DFT results

Formula, Symmetry, Functional, Result
Y2ScInN4, P4/mmm, DFT (r2SCAN), unit cell volume (8 atoms) 107.9 Å³
face-centered cubic molybdenum, -, SevenNet-0 (machine-learned potential), unit cell volume 64.71 Å³; number of atoms in the cell 4
Ni8Ag2Cu2SnSb3, "I4/mmm, No. 139", DFT (PBEsol), unit cell volume (Z = 2) 433.2 Å³
InSn2I5, "I4/mcm, No. 140", r2SCAN+rVV10, unit cell volume 1177 Å³; number of atoms in the cell 32